tetragonal dysprosium cobalt silicide (DyCoSi) (space group P4/nmm) | PET-OMat-S (machine-learned potential) | lowest optical phonon at the zone centre (negative if imaginary): 101.8 cm⁻¹
cubic Zn4TeSe3 (space group P-43m), Se(3d) photoemission peak, reference: 2H-NbSe2, in space group 194 | r2SCAN | binding energy from the valence band top: 53.63 eV | binding energy shift: 0.53 eV | initial state part of the shift: -0.20 eV | screening part of the shift: 0.73 eV
rhombohedral Ge4TeSe3 (space group R3m), mobile electrons | HSE06 + SOC | highest power factor over relaxation time (300 K): 6.9 ×10¹⁰ W/(m K² s) | highest power factor over relaxation time (600 K): 22 ×10¹⁰ W/(m K² s) | highest power factor over relaxation time (900 K): 48 ×10¹⁰ W/(m K² s)
tetragonal intermetallic CoPdZn2 (space group P4/mmm) | r²SCAN + SOC | orbital moments (spins along c, Co): 0.059 μB | orbital moments (spins along a, Co): 0.068 μB
Pnnm CrB4(001) deposited on P42/mnm TiO2(101) | r²SCAN+rVV10 | shortest distance across: 1.45 Å | interface dipole: 0.129 eV
trigonal strontium bismuth oxide (SrBi2O6) (space group P-31m), under biaxial strain of +4.5% in the (10-10) plane, other dimensions fixed | PBEsol | energy relative to the unstrained cell: 30.95 meV/atom | mean in-plane stress, positive in tension: 6.214 GPa
La2NiSn2 (space group C2/m) | r2SCAN | states at Fermi level with spin-orbit coupling: 0.58 per eV per atom
Tb3Au3GeSb3 (space group R3c) | r2SCAN | volume: 23.9 Å³ per atom
orthorhombic silver zinc indium antimonide (Ag7Zn2InSb2) (space group Cmmm) | r2SCAN | reflectance (450 nm): 68 % | reflectance (550 nm): 65 % | reflectance (633 nm): 65 % | reflectance (650 nm): 65 %
tetragonal La2Pd4As3P (space group P-4m2) | r2SCAN | colour CIELAB (L*): 72 | colour CIELAB (a*): -1 | colour CIELAB (b*): -2 | colour CIELAB (C*): 2
orthorhombic intermetallic Nb2PtAl3 (space group Cmmm), under biaxial strain of +2% in the (001) plane, other dimensions fixed | PBEsol | density of states within about 0.2 eV of the Fermi level: 0.377 states/eV per atom | energy relative to the unstrained cell: 14.48 meV/atom | mean in-plane stress, positive in tension: 6.975 GPa
amorphous Y61Hf39 oxynitride with 42% N | r2SCAN (remark: a learned potential made the glass) | static dielectric constant: 21.3